Computed values

Q: What does MACE-MPA-0 (machine-learned potential) give for CaCu$_4$Bi$_2$ [R$\bar{3}$m, #166]?
A: The unit cell volume (hexagonal axes) is 422.7 Å³, the number of formula units Z is 3 and the volume per atom is 20.13 Å³.

Q: What does DFT (PBEsol) give for trigonal Te?
A: The unit cell volume (3 atoms) is 95.97 Å³.

Q: What does r2SCAN meta-GGA give for Zn$_2$HfZrO$_6$ [P4/mmm, #123]?
A: The unit cell volume is 134.4 Å³ and the number of formula units Z is 1.

Task: estimate the DFT (PBE) result for Y$_2$NiSi$_3$ [P6/mmm, #191].
Answer: unit cell volume 221.6 Å³ and number of atoms in the cell 12

Q: What does rev-vdW-DF2 give for Ta2AgF12 [P-1]?
A: The unit cell volume (Z = 1) is 219.8 Å³ and the volume per atom is 14.65 Å³.

Task: estimate the HSE06 hybrid DFT result for MgCdO2 [Pmmn].
Answer: unit cell volume (8 atoms) 89.92 Å³

Q: What does r2SCAN meta-GGA give for Ge$_3$PbC$_4$ [Pm, #6]?
A: The unit cell volume is 121.6 Å³ and the number of atoms in the cell is 8.

Task: estimate the r²SCAN+rVV10 result for KNb2Cl11 [P-1].
Answer: unit cell volume (28 atoms) 740.6 Å³ and volume per atom 26.45 Å³

Task: estimate the PET-OMat-S (machine-learned potential) result for RuCo [P3m1, #156].
Answer: unit cell volume (Z = 4) 99.27 Å³ and volume per atom 12.41 Å³

Task: estimate the r²SCAN+D3(BJ) result for AlB$_3$N$_4$ [C2/m, #12].
Answer: unit cell volume (32 atoms) 313.2 Å³ and volume per atom 9.788 Å³

Task: estimate the DFT (PBEsol) result for Sc2O3 [P-421c].
Answer: unit cell volume (20 atoms) 282.1 Å³

Task: estimate the PET-OMat-S (machine-learned potential) result for Tl$_2$Cu$_6$SeS$_3$ [Cm, #8].
Answer: unit cell volume (24 atoms) 450.6 Å³

Q: What does MACE-MPA-0 (machine-learned potential) give for Mg5CdO6 [C2/m]?
A: The unit cell volume is 249.2 Å³ and the number of atoms in the cell is 24.

Task: estimate the PET-MAD-S 1.6+D3(BJ) (machine-learned potential) result for Ba$_2$WO$_5$ [Pnma, #62].
Answer: unit cell volume (32 atoms) 484.2 Å³

Q: What does r2SCAN meta-GGA give for ScNi$_2$Sn [P6$_3$/mmc, #194]?
A: The unit cell volume (Z = 2) is 126.2 Å³ and the volume per atom is 15.78 Å³.

Q: What does r2SCAN meta-GGA give for ZrTi$_3$As$_2$P$_2$ [P3m1, #156]?
A: The unit cell volume (8 atoms) is 136.3 Å³.

Q: What does HSE06 hybrid DFT give for Th$_2$NAsO [P1, #1]?
A: The unit cell volume is 394.8 Å³ and the number of atoms in the cell is 20.

Task: estimate the SevenNet-0 (machine-learned potential) result for CuSbAs$_2$ [I$\bar{4}$2d, #122].
Answer: unit cell volume 400.5 Å³ and number of atoms in the cell 16

Task: estimate the r²SCAN+rVV10 result for Na$_5$O$_2$(OH) [Cmc2$_1$, #36].
Answer: unit cell volume (36 atoms) 472.3 Å³ and volume per atom 13.12 Å³

Q: What does PET-OMat-S (machine-learned potential) give for Cd$_3$In [Pm$\bar{3}$m, #221]?
A: The unit cell volume (4 atoms) is 96.89 Å³.

Q: What does r2SCAN meta-GGA give for NiMn$_2$Cr$_2$Se$_6$ [P$\bar{3}$1c, #163]?
A: The unit cell volume (Z = 2) is 431.9 Å³.

Q: What does DFT (PBE) give for Ta$_2$NbN$_3$ [P$\bar{6}$2m, #189]?
A: The unit cell volume (Z = 1) is 69.11 Å³.

Q: What does vdW-DF-cx give for Cs$_2$AuCuTeSe [P1, #1]?
A: The unit cell volume is 234.4 Å³, the number of formula units Z is 1 and the volume per atom is 39.07 Å³.

Task: estimate the r²SCAN+rVV10 result for BaScMgBi2 [I-4m2].
Answer: unit cell volume 319.7 Å³ and number of formula units Z 2